Calculated properties

Within r²SCAN+rVV10, SnGe7Te8 (R3m, no. 160) is found to have a net moment per formula unit of 0.00 μB.

Within r²SCAN+rVV10, Ta5VC6 (C2/m, no. 12) is found to have a net moment per formula unit of 0.00 μB.

MgGe2F6 (P21/c, no. 14) was studied in r²SCAN, where its net moment per formula unit equals 0.00 μB.

Ba2SrCr2O8 (P1, no. 1) was studied in r²SCAN+U, where its net moment per formula unit equals 2.00 μB.

Sc3SiB4 (P-6m2) was studied in r²SCAN, where its net moment per formula unit equals 0.00 μB.

Na4UO5 (I4/m) was studied in r²SCAN, where its net moment per formula unit equals 0.00 μB.

NdAsO3 (P21/m) was studied in r²SCAN+rVV10 (remark: 4f moments left out), where its net moment per formula unit equals 0.00 μB.

Within GGA-PBEsol, KLiMn3O6 (C2, no. 5) (remark: doubtful: the run may have ended in a false, metastable or unconverged electronic or spin state; another spin order may be lower) is found to have a net moment per formula unit of 5.00 μB.

Mn2CoCuSb2 (P4/nmm, no. 129) was studied in r²SCAN (remark: the magnetic order is undecided), where its net moment per formula unit equals 0.79 μB.

NiFe2Se4 (C2/m, no. 12) was studied in BEEF-vdW (remark: other calculations of this phase find no net moment), where its net moment per formula unit equals 4.10 μB.

Within r²SCAN, Ba8Hf3Ta4O24 (P-3m1, no. 164) is found to have a net moment per formula unit of 0.00 μB.

Ni5Pb (R32, no. 155) was studied in PBEsol+SOC, where its net moment per formula unit equals 0.35 μB.

Within r²SCAN, Cd5SeS4 (I-4, no. 82) is found to have a net moment per formula unit of 0.00 μB.

Within rVV10, NbReSeTe3 (P3m1) (remark: doubtful: two programs disagree under rVV10) is found to have a net moment per formula unit of 0.23 μB.

CaBe8N6 (I-4) was studied in r²SCAN, where its net moment per formula unit equals 0.00 μB.

Within r²SCAN, YSbSe (P4/nmm, no. 129) is found to have a net moment per formula unit of 0.00 μB.

Within r²SCAN, Gd2Cu2O2TeSe (P4mm, no. 99) is found to have a net moment per formula unit of 0.00 μB.

Within r²SCAN+U+rVV10, Cs2MoBr2F4 (I4/mmm, no. 139) is found to have a net moment per formula unit of 0.00 μB.

FeO (I4/m) was studied in r²SCAN+U, where its net moment per formula unit equals 0.00 μB.

MnMo3Sb4O4F36 (P1, no. 1) was studied in r²SCAN+rVV10 (remark: the magnetic order is undecided), where its net moment per formula unit equals 1.00 μB.

NaHf2VF11 (C2/m) was studied in r²SCAN, where its net moment per formula unit equals 0.00 μB.

Ag2HgSiSe4 (I-42m, no. 121) was studied in GGA-PBEsol, where its net moment per formula unit equals 0.00 μB.

Fe6GaGe (P4/mmm, no. 123) was studied in GAM, where its net moment per formula unit equals 15.32 μB.

RhPt5 (P4/mmm) was studied in r²SCAN, where its net moment per formula unit equals 0.00 μB.